* wurtzite SZn: r²SCAN phonon contribution to the entropy (T = 50 K) 5.8 J/(mol K), phonon contribution to the entropy (T = 100 K) 18.2 J/(mol K), phonon contribution to the entropy (T = 200 K) 41.4 J/(mol K), phonon contribution to the entropy (T = 298 K) 58.4 J/(mol K), phonon contribution to the entropy (T = 600 K) 91.4 J/(mol K), phonon contribution to the entropy (T = 1000 K) 116.4 J/(mol K) [measured: SZn (phase not stated): standard entropy = 57.7 J/(mol K) (298 K)]
* melt-quenched amorphous Al2O3-MgO-ZrO2 (32.8 mol% MgO and 17.9 mol% ZrO2, balance Al2O3): r2SCAN+rVV10 (remark: a learned potential made the glass) S_vib(300 K) 1.76 k_B per atom, ZPVE 84.7 meV per atom
* CaPd6Sb4 in P-6m2, no. 187: r²SCAN E_hull 36 meV per atom, E_coh per atom 3.92 eV atom⁻¹, DOS(EF) 0.38 per eV per atom, bare linear specific-heat coefficient γb 9.9 mJ/(mol K²), mass per unit volume 8.99 g cm⁻³, formation energy with SOC -0.563 eV atom⁻¹
* melt-quenched amorphous SiO2-TiO2-Al2O3 (22 mol% TiO2 and 4.7 mol% Al2O3, balance SiO2): r2SCAN+rVV10 (remark: a learned potential made the glass) S_vib(300 K) 1.80 k_B per atom, ZPVE 97.6 meV per atom
* SC16 AsGa: r²SCAN phonon contribution to the entropy (T = 50 K) 7.2 J/(mol K), phonon contribution to the entropy (T = 100 K) 22.6 J/(mol K), phonon contribution to the entropy (T = 200 K) 49.0 J/(mol K), phonon contribution to the entropy (T = 298 K) 67.0 J/(mol K), phonon contribution to the entropy (T = 600 K) 100.8 J/(mol K), phonon contribution to the entropy (T = 1000 K) 126.0 J/(mol K) [measured: AsGa (F-43m): standard entropy = 15.34 cal/(mol K) (single crystal, 298 K)]
* Cu6Sn5 with 2/12 substitution of Cu atoms by Pd: r²SCAN reaction volume change ΔV/V0 (elements → compound) -6.15 %, energy of formation ΔEf -0.142 eV/atom, energy relative to competing phases 0.00103 eV/atom
* Mn4Sm3Sn4 in Immm, no. 71: r²SCAN E_hull 0.0 meV per atom, DOS(EF) 0.54 per eV per atom, bare linear specific-heat coefficient γb 14.0 mJ/(mol K²), mass per unit volume 7.46 g cm⁻³, M_tot (excl. 4f) 0.00 μB per formula unit, formation energy with SOC -0.536 eV atom⁻¹
* As2MoTa in Imm2, no. 44: PBEsol+DMFT Sommerfeld constant 3.568 mJ/(mol K²)
* Sr2NiAuP2 in P-6m2: r²SCAN E_hull 68 meV per atom, E_coh per atom 4.03 eV atom⁻¹, DOS(EF) 0.28 per eV per atom, bare linear specific-heat coefficient γb 3.96 mJ/(mol K²), mass per unit volume 6.30 g cm⁻³, formation energy with SOC -0.969 eV atom⁻¹
* AlN3Ti4 in P6_3/mmc, no. 194: PBEsol+DMFT at 600 K, paramagnetic m*/m_band (DMFT) 1.18, linear specific-heat coefficient γ (DMFT, per f.u.) 3.2 mJ/(mol K²), DMFT instantaneous local magnetic moment 1.539 μ_B, long-lived local magnetic moment (DMFT) 0.07 μ_B, DMFT spectral gap in the paramagnetic state 0.0 eV [measured: Sommerfeld coefficient = 8.16 mJ/(mol K²) (adiabatic calorimetry), band gap = 0 eV (a metal, no gap)]
* Ge2PtZr2 in C2/m, no. 12: r²SCAN E_hull 78 meV per atom, E_coh per atom 5.91 eV atom⁻¹, DOS(EF) 0.35 per eV per atom, bare linear specific-heat coefficient γb 4.15 mJ/(mol K²), mass per unit volume 9.57 g cm⁻³, formation energy with SOC -0.941 eV atom⁻¹
* α-AgF2 in Pbca, no. 61: r²SCAN phonon contribution to the entropy (T = 50 K) 10.5 J/(mol K), phonon contribution to the entropy (T = 100 K) 30.9 J/(mol K), phonon contribution to the entropy (T = 200 K) 65.4 J/(mol K), phonon contribution to the entropy (T = 298 K) 90.9 J/(mol K), phonon contribution to the entropy (T = 600 K) 140.1 J/(mol K), phonon contribution to the entropy (T = 1000 K) 177.6 J/(mol K)
* Ir4CuAl5 in P4/mmm: r²SCAN E_hull 29 meV per atom, E_coh per atom 5.92 eV atom⁻¹, DOS(EF) 0.19 per eV per atom, bare linear specific-heat coefficient γb 4.4 mJ/(mol K²), mass per unit volume 12.07 g cm⁻³, formation energy with SOC -0.861 eV atom⁻¹
* LaAs2P3 in P21/m: r²SCAN phonon contribution to the entropy (T = 50 K) 24.6 J/(mol K), phonon contribution to the entropy (T = 100 K) 66.6 J/(mol K), phonon contribution to the entropy (T = 200 K) 136.8 J/(mol K), phonon contribution to the entropy (T = 298 K) 187.8 J/(mol K), phonon contribution to the entropy (T = 600 K) 286.8 J/(mol K), phonon contribution to the entropy (T = 1000 K) 361.8 J/(mol K)
* NiCu in Pnma: PBEsol+DMFT Sommerfeld constant 7.312 mJ/(mol K²)
* CoRh5Zr6 in Immm, no. 71: r²SCAN E_hull 63 meV per atom, E_coh per atom 6.22 eV atom⁻¹, DOS(EF) 0.80 per eV per atom, bare linear specific-heat coefficient γb 22.7 mJ/(mol K²), mass per unit volume 8.84 g cm⁻³